## Bi (0001)/BAs (110) (zinc blende type)
r²SCAN+rVV10 with HSE06 band edges results
electron Schottky barrier: 1.29 eV

## chalcopyrite copper gallium ditelluride, temperature: 300
Boltzmann equation in r²SCAN results
r2SCAN BTE lattice thermal conductivity at 300 K, averaged over x, y and z: 11.88 W m-1 K-1
lattice contribution to the thermal conductivity along the least conducting axis at 300 K, calculated by solving the BTE with the r²SCAN functional: 11.86 W m-1 K-1
lattice thermal conductivity anisotropy ratio κ_max/κ_min at 300 K (BTE, r2SCAN): 1.00
⟨Γ/ω⟩ (phonon BTE, r2SCAN, 300 K): 0.97 %
fraction of the phonon thermal conductivity carried by interband tunneling at 300 K (r2SCAN BTE): 1.25 %
experiment: thermal conductivity 0.064 W/(cm K) (chalcopyrite)

## monoclinic Y2CoZn (P21/m, No. 11)
DFT-r2SCAN results
Zn quadrupolar coupling magnitude: 14.5 MHz
highest zero-field quadrupole resonance frequency of the Zn nuclei: 4.33 MHz

## tetragonal AgCu2PSe4 (I-42m, No. 121), Ag vacancy, optimal growth conditions for forming the defect
r²SCAN with HSE06 band edges results
energy of defect formation with the Fermi level at the gap centre: -0.26 eV

## hexagonal beryllium polonide (P63mc, No. 186)
DFT-r2SCAN results
total magnetic moment per atom: 0.00 μB per atom

## monoclinic Pb2YSbO6 (C2/m, No. 12)
r²SCAN shifted to the HSE06 gap results
refractive index at 589 nm nearly normal to the ab plane: 2.32
n (E ∥ b, λ = 589 nm): 2.32
refractive index n at 6° from [100] (λ = 589 nm): 2.33

## rhombohedral Mg4Pd2CuAu (R-3m, No. 166)
DFT-r2SCAN results
ρλ figure of merit along the worst transport axis: 9.15 ×10⁻¹⁶ Ω m²

## rhombohedral Cs3Rb6Tl3Re12Te29Se (R3, No. 146)
r²SCAN+rVV10 results
a-axis lattice thermal conductivity at 300 K (r2SCAN, phonon BTE): 0.17 W m-1 K-1
component of the lattice thermal conductivity tensor along b at 300 K (DFT-r2SCAN, BTE): 0.17 W m-1 K-1
κ-weighted median phonon MFP (r2SCAN, BTE, 300 K): 26.2 nm
lattice contribution to the thermal conductivity at 300 K (directional average, single isotope per element, r2SCAN + BTE): 0.18 W m-1 K-1
proportion of heat-carrying phonon scattering due to four-phonon interactions in an r2SCAN BTE calculation at 300 K: 14.0 %
maximum directional lattice thermal conductivity at 300 K from the Boltzmann transport equation with r2SCAN: 0.18 W m-1 K-1

## tetragonal MnFe3N4 (I-42m, No. 121)
DFT-HSE06 results
theoretical band gap in one spin channel: 1.99 eV

## NbTe4 (100) (P4/mcc)/Zr3GeO8 (101) (I-42m) interface
r²SCAN+rVV10 with HSE06 band edges results
remark: this method failed a lab check: a barrier's change between two metals on one substrate
electron Schottky barrier: 3.66 eV
hole Schottky barrier: 2.06 eV

## rhombohedral Zr2SnP (R3m, No. 160), 119Sn Mössbauer parameters
DFT-r2SCAN results
Sn IS vs. CaSnO3 or SnO2: 2.04 mm/s
QS(Sn): 2.08 mm/s
Sn-site V_zz: -25.1 ×10²¹ V/m²
EFG asymmetry parameter η at the Sn site: 0.00

## Zr2Ir3Ga (P63/mmc)
DFT-r2SCAN results
average volume per atom: 16.6 Å^3/atom

## orthorhombic LiMg3BiTe2 (Pmn21, No. 31)
r²SCAN+rVV10 results
modulus of rigidity (G): 16 GPa
Young's modulus of elasticity: 43 GPa

## In2Ge2O7 (010) (C2/m) deposited on RbLaSe2 (0001) (R-3m)
r²SCAN+rVV10 with HSE06 band edges results
valence-band offset (In2Ge2O7 minus RbLaSe2): -1.93 eV
conduction-band offset (In2Ge2O7 minus RbLaSe2): -0.928 eV

## In2V0.25Ti0.75O5 (Pnma, No. 62), random substitutional alloy
r²SCAN+U results
average sphere-integrated spin moment magnitude per V atom: 0.74 μ_B

## RaCa2O3 (P-3m1), (10-12) surface
DFT-r2SCAN results
surface energy: 0.40 J/m^2